Computed values

formula & space group & functional & remark & result \\
\hline
NbHfCN & C2 & SevenNet-l3i5 (machine-learned potential) & - & cell volume (Z = 8) 374.5 Å³; volume per atom 11.70 Å³ \\
mercury lead telluride (HgPbTe$_2$) & P4/mmm & DFT-LDA & - & unit cell volume 117.5 Å³; number of atoms in the cell 4; volume per atom 29.39 Å³ \\
HfO2 & P42/nmc & PET-MAD-S 1.6 (machine-learned potential) & - & unit cell volume 66.70 Å³; number of atoms in the cell 6 \\
Ca-Li-Au-In compound Ca$_2$LiAuIn$_4$ & Amm2 & GGA-PBEsol & - & unit-cell volume (16 atoms) 371.3 Å³ \\
barium calcium oxide (BaCa$_3$O$_4$) & Cmmm & MS-PBEl & - & unit-cell volume 259.3 Å³; number of formula units Z 2; volume per atom 16.21 Å³ \\
PtYSiGe & Amm2 & r²SCAN & - & conventional cell volume (32 atoms) 601.9 Å³; volume per atom 18.81 Å³ \\
Pu-In compound PuIn$_3$ & Pm$\bar{3}$m & DFT-LDA & not the ground state & unit cell volume 92.56 Å³; number of atoms in the cell 4 \\
tantalum cobalt phosphide (TaCoP$_2$) & Pnma & r²SCAN & - & unit cell volume (16 atoms) 214.1 Å³ \\